Simulation summary

When the I$_\text{i}$ defect in ScI$_{3}$ (scandium triiodide) (R-3, rhombohedral) (in the growth environment that most promotes this defect) is calculated with r²SCAN+rVV10 with HSE06 band edges, the E$_{f}$(q = +1, E$_{F}$ = E$_{VBM}$) is 1.81 eV, the E$_{f}$(q = 0, E$_{F}$ = E$_{VBM}$) is 3.01 eV and the E$_{f}$(q = -1, E$_{F}$ = E$_{VBM}$) is 4.68 eV.

When NbZrGe$_{2}$O$_{8}$ (P-42m, tetragonal) is calculated with MACE-MPA-0 (machine-learned potential), the lowest zone-centre optic mode frequency (negative when imaginary) is -188.8 cm^-1.

We ran r²SCAN with spin–orbit coupling on CB electrons in RbSmSe$_{2}$ (R-3m, rhombohedral) and found that its S at carrier concentration 1e+18 cm⁻³ and T = 300 K is -531 μV K⁻¹, its S at carrier concentration 1e+19 cm⁻³ and T = 300 K is -334 μV K⁻¹, its S at carrier concentration 1e+20 cm⁻³ and T = 300 K is -153 μV K⁻¹ and its S at carrier concentration 1e+21 cm⁻³ and T = 300 K is -42 μV K⁻¹.

We ran r²SCAN+rVV10 shifted to the HSE06 gap on CsBiHg2S4 (I222) and found that its calculated absorption edge offset above E$_{g}$ is 0.10 eV, its direct absorption onset at α = 10 μm⁻¹ is 2.60 eV, its 589 nm absorption coefficient due to k-conserving transitions is 0.00 per μm and its theoretical maximum power conversion efficiency of a 0.5 μm thick solar cell from direct absorption is 18.1 %.